Formula & Symmetry & Method & Result \\
\hline
TaAu & Cmme & DFT (PBEsol) & cell volume V (Z = 4) 137.7 Å³ \\
Ni$_{6}$Zn$_{5}$Al & P2/m & DFT (r2SCAN) & unit cell volume 139.1 Å³; number of atoms in the cell 12 \\
Ge3Si & R3m & DFT (r2SCAN) & conventional cell volume (hexagonal axes, 12 atoms) 264.6 Å³ \\
CoCuAl$_{2}$ & Pmc2$_{1}$ & DFT (r2SCAN) & unit cell volume (8 atoms) 98.58 Å³ \\